Calculated properties

PBEsol gives Si: silicon with 1 Ni, 1 P and 2 H added, and 2 Si removed, structure 5b1dc3 an energy from the start of -0.35 eV.